Simulation summary

Within DFT (PBEsol), Cu2SiSe3 (space group No. 44) is found to have a DOS within ~0.2 eV of E_F of 0.105 states/eV per atom, a Voigt–Reuss–Hill shear modulus of 30.03 GPa, a Young's modulus (Voigt–Reuss–Hill average) of 79.55 GPa, a Poisson's ratio ν_H in the Hill approximation of 0.325, a v_L (polycrystal) of 4.652 km/s and a polycrystalline shear wave velocity of 2.371 km/s. Within WC, Sc6Al2NO (space group No. 225) is found to have a DOS within ~0.2 eV of E_F of 0.529 states/eV per atom. Within r²SCAN+SOC, Hf3TiCr2Si4 (space group No. 38) (+1% uniaxial strain along [100]) is found to have a DOS within ~0.2 eV of E_F of 0.468 states/eV per atom. Within OFR2, RuSe4 (space group No. 12) (-1.5% biaxial strain in the (001) plane) is found to have a DOS within ~0.2 eV of E_F of 0.310 states/eV per atom. MoRuCu (space group I4mm) was studied in r²SCAN+SOC, where its DOS within ~0.2 eV of E_F equals 0.881 states/eV per atom and its mean carrier speed at the Fermi energy equals 2.560 10⁵ m/s. Co2ZrGe2 (space group I4/mmm) (-1.6% biaxial strain in the (110) plane) was studied in DFT (PBEsol), where its DOS within ~0.2 eV of E_F equals 0.644 states/eV per atom, its ΔE vs. the undeformed cell equals 8.395 meV/atom and its average in-plane normal stress (+ tensile, − compressive) equals -5.980 GPa. Within HISS+SOC, Ta2NbRu (space group No. 225) is found to have a DOS within ~0.2 eV of E_F of 0.445 states/eV per atom and a mean carrier speed at the Fermi energy of 5.680 10⁵ m/s. Within r²SCAN+D3(BJ)-ATM, Al3BN2P2 (space group No. 156) is found to have a DOS within ~0.2 eV of E_F of 0.033 states/eV per atom. Within DFT (PBEsol), Ni3P2 (space group No. 115) (on the lattice of Rh3P2) is found to have a DOS within ~0.2 eV of E_F of 0.737 states/eV per atom. NiAg3 (space group No. 47) was studied in DFT (r2SCAN), where its DOS within ~0.2 eV of E_F equals 0.464 states/eV per atom and its mean carrier speed at the Fermi energy equals 5.302 10⁵ m/s. A (001)-oriented surface of ZrTaW2C4 (space group No. 11) (9.0 Å film) was studied in hybrid DFT (HSE06), where its DOS within ~0.2 eV of E_F equals 0.321 states/eV per atom. YSe2 (space group P42/mnm) was studied in BLYP, where its DOS within ~0.2 eV of E_F equals 1.264 states/eV per atom. TaNbSb2 (space group No. 25) was studied in DFT (PBEsol), where its DOS within ~0.2 eV of E_F equals 0.241 states/eV per atom, its Voigt–Reuss–Hill shear modulus equals 64.93 GPa, its Young's modulus (Voigt–Reuss–Hill average) equals 169.3 GPa, its Poisson's ratio ν_H in the Hill approximation equals 0.304, its v_L (polycrystal) equals 4.711 km/s and its polycrystalline shear wave velocity equals 2.500 km/s. Within DFT (PBEsol), a (010)-oriented surface of Ti2NbSn (space group No. 63) (9.6 Å film) is found to have a DOS within ~0.2 eV of E_F of 1.245 states/eV per atom. Within hybrid DFT (HSE06), SbGaH6 (space group Fm-3m) is found to have a DOS within ~0.2 eV of E_F of 0.096 states/eV per atom. Ba2SnPbO6 (space group P4/mmm) was studied in optB86b-vdW, where its DOS within ~0.2 eV of E_F equals 0.241 states/eV per atom. SnPb5Si2 (space group Amm2) was studied in vdW-DF2, where its DOS within ~0.2 eV of E_F equals 0.369 states/eV per atom. Within hybrid DFT (HSE06), MoNiAl2 (space group No. 123) is found to have a DOS within ~0.2 eV of E_F of 0.146 states/eV per atom, a Poisson's ratio ν_H in the Hill approximation of 0.268, a v_L (polycrystal) of 6.941 km/s, a polycrystalline shear wave velocity of 3.907 km/s and a Debye temperature derived from elastic moduli of 544.3 K. LaPtO4 (space group No. 2) was studied in hybrid DFT (HSE06) (remark: doubtful: the run may have ended in a false, metastable or unconverged electronic or spin state), where its DOS within ~0.2 eV of E_F equals 0.169 states/eV per atom. TiNb3Ga4 (space group No. 25) was studied in DFT (PBEsol), where its DOS within ~0.2 eV of E_F equals 0.403 states/eV per atom, its Voigt–Reuss–Hill shear modulus equals 72.90 GPa, its Young's modulus (Voigt–Reuss–Hill average) equals 189.8 GPa, its Poisson's ratio ν_H in the Hill approximation equals 0.302, its v_L (polycrystal) equals 5.731 km/s and its polycrystalline shear wave velocity equals 3.054 km/s. ScCo4Zn (space group No. 216) (+4.5% uniaxial strain along [111]) was studied in DFT-LDA, where its DOS within ~0.2 eV of E_F equals 1.374 states/eV per atom, its electron spin polarization in an energy window around E_F equals -62.84 % and its highest spin moment of any atom equals 1.222 μB. TiNbGeC (space group P-3m1) was studied in DFT (r2SCAN), where its DOS within ~0.2 eV of E_F equals 0.415 states/eV per atom. Within DFT (r2SCAN), Co3Al2 (space group No. 166) (+1.6% uniaxial strain along [0001]) is found to have a DOS within ~0.2 eV of E_F of 0.620 states/eV per atom, an electron spin polarization in an energy window around E_F of -39.13 %, a highest spin moment of any atom of 1.282 μB, a ΔE vs. the undeformed cell of 2.811 meV/atom and an axial stress under uniaxial loading (tensile positive) of 4.364 GPa. CaPt2Au4 (space group No. 139) (+2.4% uniaxial strain along [110]) was studied in rev-vdW-DF2, where its DOS within ~0.2 eV of E_F equals 0.415 states/eV per atom.